Computed values

r2SCAN run on tetragonal WRh₈ (I4/mmm, No. 139) finished: E_hull = 0.0 meV/atom, E_coh = 5.87 eV/atom, DOS at the Fermi level = 0.96 per eV per atom, bare Sommerfeld coefficient = 20.43 mJ/(mol K²), theoretical density = 13.36 g/cm3, heat of formation with spin-orbit effects included = -0.146 eV/atom
r2SCAN run on Sc4RhGe8 (Pmm2) finished: E_hull = 85 meV/atom, E_coh = 4.62 eV/atom, DOS at the Fermi level = 0.37 per eV per atom, bare Sommerfeld coefficient = 11.3 mJ/(mol K²), theoretical density = 6.06 g/cm3
r2SCAN+rVV10 run on rhombohedral Ta₃NbS₈ (R-3m, No. 166) finished: E_hull = 31 meV/atom, E_coh = 5.88 eV/atom, DOS at the Fermi level = 0.50 per eV per atom, bare Sommerfeld coefficient = 14.2 mJ/(mol K²), theoretical density = 6.19 g/cm3, heat of formation with spin-orbit effects included = -1.178 eV/atom
r2SCAN run on orthorhombic NaSi₆ (Cmcm, No. 63) finished: E_hull = 63 meV/atom, E_coh = 4.11 eV/atom, DOS at the Fermi level = 0.26 per eV per atom, bare Sommerfeld coefficient = 4.27 mJ/(mol K²), theoretical density = 2.39 g/cm3 [experiment: density 2.395 g/cm³]
r2SCAN run on orthorhombic Ni₈Ge₂As (Immm, No. 71) finished: E_hull = 70 meV/atom, E_coh = 4.53 eV/atom, DOS at the Fermi level = 0.50 per eV per atom, bare Sommerfeld coefficient = 13.0 mJ/(mol K²), theoretical density = 8.98 g/cm3
r2SCAN run on monoclinic Sr₂IrIn₂ (C2/m, No. 12) finished: E_hull = 42 meV/atom, E_coh = 3.59 eV/atom, DOS at the Fermi level = 0.56 per eV per atom, bare Sommerfeld coefficient = 6.55 mJ/(mol K²), theoretical density = 6.85 g/cm3, heat of formation with spin-orbit effects included = -0.477 eV/atom
r2SCAN run on tetragonal MnAu₅ (P4/mmm, No. 123) finished: E_hull = 45 meV/atom, E_coh = 3.51 eV/atom, DOS at the Fermi level = 0.31 per eV per atom, bare Sommerfeld coefficient = 4.38 mJ/(mol K²), theoretical density = 16.71 g/cm3, heat of formation with spin-orbit effects included = -0.123 eV/atom
r2SCAN run on tetragonal SrCo₄Ga₈ (I4/mmm, No. 139) finished: E_hull = 96 meV/atom, E_coh = 3.54 eV/atom, DOS at the Fermi level = 0.41 per eV per atom, bare Sommerfeld coefficient = 12.7 mJ/(mol K²), theoretical density = 7.53 g/cm3
r2SCAN run on monoclinic Ca₂CoGe₂ (C2/m, No. 12) finished: E_hull = 77 meV/atom, E_coh = 3.86 eV/atom, DOS at the Fermi level = 0.34 per eV per atom, bare Sommerfeld coefficient = 4.05 mJ/(mol K²), theoretical density = 4.51 g/cm3
r2SCAN run on rhombohedral Pd₃ZnIn₃ (R-3m, No. 166) finished: E_hull = 105 meV/atom, E_coh = 3.46 eV/atom, DOS at the Fermi level = 0.39 per eV per atom, bare Sommerfeld coefficient = 6.37 mJ/(mol K²), theoretical density = 9.37 g/cm3
r2SCAN run on monoclinic Ba₃Ir₂Sn₄ (C2/m, No. 12) finished: E_hull = 56 meV/atom, E_coh = 4.31 eV/atom, DOS at the Fermi level = 0.53 per eV per atom, bare Sommerfeld coefficient = 11.34 mJ/(mol K²), theoretical density = 7.77 g/cm3, heat of formation with spin-orbit effects included = -0.593 eV/atom
r2SCAN run on rhombohedral Sr₆Cr₉O₂S₂₂ (R-3, No. 148) finished: E_hull = 53 meV/atom, E_coh = 4.32 eV/atom, DOS at the Fermi level = 0.54 per eV per atom, bare Sommerfeld coefficient = 49.5 mJ/(mol K²), theoretical density = 3.56 g/cm3
r2SCAN run on AcCuGa6 (P4/mmm) finished: E_hull = 0.0 meV/atom, E_coh = 3.47 eV/atom, DOS at the Fermi level = 0.20 per eV per atom, bare Sommerfeld coefficient = 3.76 mJ/(mol K²), theoretical density = 7.66 g/cm3, heat of formation with spin-orbit effects included = -0.410 eV/atom
r2SCAN run on orthorhombic MgPtAl₂ (Cmcm, No. 63) finished: E_hull = 0.0 meV/atom, E_coh = 4.41 eV/atom, DOS at the Fermi level = 0.32 per eV per atom, bare Sommerfeld coefficient = 3.00 mJ/(mol K²), theoretical density = 6.61 g/cm3, heat of formation with spin-orbit effects included = -0.763 eV/atom
r2SCAN run on tetragonal Ti₂CoCu (P4/mmm, No. 123) finished: E_hull = 51 meV/atom, E_coh = 4.72 eV/atom, DOS at the Fermi level = 0.51 per eV per atom, bare Sommerfeld coefficient = 4.80 mJ/(mol K²), theoretical density = 6.52 g/cm3
r2SCAN run on orthorhombic Sc₃Mn₂Si₃ (Cmcm, No. 63) finished: E_hull = 2 meV/atom, E_coh = 4.79 eV/atom, DOS at the Fermi level = 0.61 per eV per atom, bare Sommerfeld coefficient = 11.44 mJ/(mol K²), theoretical density = 4.04 g/cm3
r2SCAN run on orthorhombic Sr₃Ir₄Ge₄ (Immm, No. 71) finished: E_hull = 51 meV/atom, E_coh = 5.15 eV/atom, DOS at the Fermi level = 0.41 per eV per atom, bare Sommerfeld coefficient = 10.7 mJ/(mol K²), theoretical density = 9.52 g/cm3, heat of formation with spin-orbit effects included = -0.637 eV/atom
r2SCAN run on Sr2Cu3Al6 (P-62m) finished: E_hull = 94 meV/atom, E_coh = 3.59 eV/atom, DOS at the Fermi level = 0.34 per eV per atom, bare Sommerfeld coefficient = 8.8 mJ/(mol K²), theoretical density = 4.01 g/cm3
r2SCAN run on hexagonal YCrGe₃ (P6₃/mmc, No. 194) finished: E_hull = 44 meV/atom, E_coh = 4.23 eV/atom, DOS at the Fermi level = 0.23 per eV per atom, bare Sommerfeld coefficient = 2.70 mJ/(mol K²), theoretical density = 6.45 g/cm3
r2SCAN run on MgAg6Al3 (P21/m) finished: E_hull = 27 meV/atom, E_coh = 3.04 eV/atom, DOS at the Fermi level = 0.22 per eV per atom, bare Sommerfeld coefficient = 5.2 mJ/(mol K²), theoretical density = 7.49 g/cm3
r2SCAN run on hexagonal Cr₅N₆ (P6₃/mcm, No. 193) finished: E_hull = 211 meV/atom, E_coh = 4.77 eV/atom, DOS at the Fermi level = 0.01 per eV per atom, bare Sommerfeld coefficient = 0.2 mJ/(mol K²), theoretical density = 5.96 g/cm3
r2SCAN run on cubic Zr₃Al₂O (P4₁32, No. 213) finished: E_hull = 4 meV/atom, E_coh = 5.84 eV/atom, DOS at the Fermi level = 0.30 per eV per atom, bare Sommerfeld coefficient = 4.32 mJ/(mol K²), theoretical density = 5.71 g/cm3
r2SCAN+rVV10 run on Sr2IrP (Amm2) finished: E_hull = 111 meV/atom, E_coh = 4.56 eV/atom, DOS at the Fermi level = 0.28 per eV per atom, bare Sommerfeld coefficient = 2.68 mJ/(mol K²), theoretical density = 6.42 g/cm3, heat of formation with spin-orbit effects included = -0.783 eV/atom
r2SCAN run on tetragonal CaCuAuGe₂ (I-4m2, No. 119) finished: E_hull = 45 meV/atom, E_coh = 3.86 eV/atom, DOS at the Fermi level = 0.29 per eV per atom, bare Sommerfeld coefficient = 3.45 mJ/(mol K²), theoretical density = 7.85 g/cm3, heat of formation with spin-orbit effects included = -0.437 eV/atom